| Formula | Space group | System | measured | Method | Remark | Result |
|---|---|---|---|---|---|---|
| Ag2GaS4Sc | I-4 | - | - | r2SCAN | - | mean Ag on-site force constant 43 N/m; mean Sc on-site force constant 175 N/m; mean Ga on-site force constant 175 N/m; mean S on-site force constant 134 N/m |
| Ag2F6PdZn | P2_1/c | - | - | r2SCAN | - | energy above the convex hull 16 meV per atom; cohesive energy Ec 3.32 eV/atom; theoretical density 6.21 g/cm^3 |
| BCuSe2 | Pna2_1 | Se_B, in the growth that favours it most | - | r2SCAN with HSE06 band edges | - | defect formation energy at the valence band maximum (q = +1) 2.02 eV; defect formation energy at the valence band maximum (q = 0) 2.51 eV; defect formation energy at the valence band maximum (q = -1) 3.36 eV; defect formation energy at the valence band maximum (q = -2) 5.21 eV; defect formation energy at the valence band maximum (q = -3) 7.15 eV |
| wurtzite aluminum nitride | P6_3mc | S diffusing interstitially, charge state 0 | - | HSE06 | - | barrier to long-range migration in three dimensions 1.36 eV |
| LaScSe3 | P2_1/m | - | - | HSE12 | - | calculated Eg 1.80 eV |
| Li2PbF6 | P-31m | - | - | HSE06 | - | calculated Eg 5.39 eV |
| BrCl2NbO | C2/m | at 8 GPa | - | PET-OMat-S+D3(BJ) (machine-learned potential) | - | lowest optical-branch frequency at the BZ center (negative for an imaginary mode) 41.96 cm⁻¹ |
| Bi3SiTe4Y8 | R-3m | - | - | r2SCAN+rVV10 | - | N_4d(EF) of Y in states/(eV·Y atom) 0.64; N_3p(EF) of Si in states/(eV·Si atom) 0.084; N_6s(EF) of Bi in states/(eV·Bi atom) 0.004; N_6p(EF) of Bi in states/(eV·Bi atom) 0.097; N_5s(EF) of Te in states/(eV·Te atom) 0.005; N_5p(EF) of Te in states/(eV·Te atom) 0.076 |
| Mg5S2SeTe2 | Cm | - | - | PBEsol | - | static relative permittivity 7.7 |
| BiTeCl on In2Se3-oct | - | - | - | HSE06 with r2SCAN's spin-orbit shift | - | calculated band gap of In2Se3-oct 1.50 eV |
| xenon (Xe) | P6_3/mmc | at 1.5 GPa | Xe (solid, Fm-3m) at ambient pressure: exciton binding energy = 1 eV (Frenkel exciton, gap minus lowest exciton energy), refractive index = 1.49 (at 488 nm, 60 K) | HSE06+BSE | - | electron–hole binding energy of the lowest direct excitonic state 0.893 eV; photon energy of the first optically allowed exciton resonance 6.594 eV; refractive index at λ = 589 nm from the Bethe–Salpeter equation 1.772 |
| BiCdCsTe3 (100) | Cmcm | atoms: as cut | - | band alignment in G0W0 (on r2SCAN's bands) | a learned potential puts a cut that couldn't be used 0.05 J/m² lower | E_vac − E_VBM at the G0W0 level 5.71 eV; E_vac − E_CBM (G_0W_0) 4.19 eV |
| GaNiRuTi | F-43m | 99Ru Mössbauer parameters | - | r2SCAN | - | isomer shift (IS) at the Ru site relative to Ru metal -0.21 mm/s; nuclear quadrupole coupling constant of ruthenium 0.00 mm/s |
| LaZr3F15 | R3m | - | - | r2SCAN | - | absolute value of the nuclear quadrupole coupling constant of zirconium 44.6 MHz; highest zero-field quadrupole resonance frequency of the Zr nuclei 12.2 MHz |
| NaTlAu2Te2 | P-3m1 | - | - | PET-OMAD-S (machine-learned potential) | - | V/N 27.4 A^3/atom |
| Ag2Al3Ti | Pm | - | - | optPBE-vdW | - | formation energy per atom -0.15 eV/atom |
| BeRbS3Ti | Cmcm | - | - | r2SCAN | - | V/N 21.3 A^3/atom |
| Br7Cs4U | C2/m | - | - | r2SCAN+U | - | mean Cs Bader volume 40.7 Å3; mean U Bader volume 22.6 Å3; mean Br Bader volume 44.5 Å3 |
| Ca2SnBi2 | P63/mmc | - | - | r2SCAN+rVV10 | - | bare plasma frequency ωpl 2.86 eV; rms band velocity at the Fermi level 7.21 ×10⁵ m/s; ρλ 53.1 ×10⁻¹⁶ Ω m²; lowest plasma frequency ωp 2.44 eV; maximum Drude plasma frequency 3.55 eV; ρλ along the most favorable axis 38.9 ×10⁻¹⁶ Ω m² |
| La3AuC | C2/m | - | - | r2SCAN | - | mean La Bader volume 27.9 Å3; mean Au Bader volume 33.5 Å3; mean C Bader volume 18.8 Å3 |
| CsHO8P2Zn2 | Cmce | - | - | r2SCAN | - | mean Cs Bader volume 38.2 Å3; mean Zn Bader volume 10.6 Å3; mean H Bader volume 1.1 Å3; mean P Bader volume 2.9 Å3; mean O Bader volume 17.2 Å3 |
| Ag4F7Ni | P-1 | - | - | HSE06 | - | largest sphere-integrated Ni moment magnitude 1.75 μB |
| GaPt6Sc | P4/mmm | - | - | r2SCAN | - | elastic tensor component C11 309 GPa; elastic tensor component C12 185 GPa; elastic tensor component C13 189 GPa; elastic tensor component C33 314 GPa; elastic tensor component C44 100 GPa; elastic tensor component C66 99.5 GPa |
| cubic NaF(100)/orthorhombic perovskite BaTiO3(100) | - | - | - | r2SCAN+rVV10 with HSE06 band edges | - | VBM of NaF relative to BaTiO3 -2.22 eV; CBM of NaF relative to BaTiO3 3.10 eV |